First-principles data

- BaSrBi2O6 [P21]: r2SCAN phonon entropy at 50 K 33 J/(mol K), phonon entropy at 100 K 96 J/(mol K), phonon entropy at 200 K 206 J/(mol K), phonon entropy at 298 K 288 J/(mol K), phonon entropy at 600 K 450 J/(mol K), phonon entropy at 1000 K 575 J/(mol K)